First-principles data

r2SCAN+rVV10 predicts that amorphous hafnium aluminum niobium oxide (Al/(Hf+Al+Nb) = 0.19, Nb/(Hf+Al+Nb) = 0.05) (remark: a learned potential made the glass) has a ρ of 8.27 g/cm3. DFT-r2SCAN predicts that orthorhombic Cu2Ni (Pnma, No. 62) has a density of states at the Fermi level of 0.51 per eV per atom.